Calculated properties

[HSE] orthorhombic palladium diselenide: calculated minimum vertical gap between the valence and conduction bands = 1.24 eV
[r²SCAN+rVV10] Te2O3F2 (P-1): calculated minimum vertical gap between the valence and conduction bands = 3.96 eV, calculated E_g (with SOC) = 3.75 eV
[HSE] F3 Fr1 (No. 19): calculated minimum vertical gap between the valence and conduction bands = 4.21 eV, calculated E_g (with SOC) = 3.97 eV, calculated direct gap E_g,dir with spin-orbit coupling included = 3.99 eV
[HSE] Cu1 I2 Li1 Mg2 Te2 (No. 113): calculated minimum vertical gap between the valence and conduction bands = 3.02 eV, calculated E_g (with SOC) = 2.82 eV, density ρ = 4.02 g cm⁻³, signed distance to the hull of all other phases (positive above) = 50 meV per atom
[HSE] In4 O9 Ra3 (No. 166): calculated minimum vertical gap between the valence and conduction bands = 2.77 eV, calculated E_g (with SOC) = 2.74 eV, calculated direct gap E_g,dir with spin-orbit coupling included = 2.74 eV
[HSE] Cl1 Cs1 N1 O4 Tc1 (No. 19): calculated minimum vertical gap between the valence and conduction bands = 4.17 eV, calculated E_g (with SOC) = 4.14 eV
[HSE] C23H14O3 (No. 2): calculated minimum vertical gap between the valence and conduction bands = 3.26 eV, calculated E_g (with SOC) = 3.22 eV
[HSE] BiSbC3H6Te2Cl2 (Pm): calculated minimum vertical gap between the valence and conduction bands = 1.53 eV